First-principles data

r2SCAN meta-GGA predicts that the (101̄) PdAu₂F₈ surface (P2₁/c) (outermost layer F, subsurface AuF₂ (out of AuF₃), F (out of AuF₃) and Pd) has an outward relaxation of surface F atoms relative to the slab center of 0.10 Å.